First-principles data

TaWVC3 in R3 was studied in GGA-PBEsol, where its volume of the conventional unit cell (hexagonal axes, 18 atoms) equals 184.5 Å³ and its volume per atom equals 10.25 Å³. Within rigid-ion Morse (force field), Ba2SrO3 in Cmcm is found to have a cell volume V of 470.9 Å³, a number of atoms in the cell of 24 and a volume per atom of 19.62 Å³. Within PET-MAD-S 1.6 (machine-learned potential), Nb2CN in P4/nmm is found to have a volume of the conventional unit cell (Z = 2) of 88.74 Å³. Within r2SCAN+rVV10, BaSr2S3 in Immm is found to have a volume of the conventional unit cell of 348.7 Å³ and a number of atoms in the cell of 12.